Within r2SCAN+U+rVV10, the (001) surface of C8H16CoO12 [P-1] (ending in H over H and O) is found to have a directionally averaged tensile surface stress of 0.0 N/m.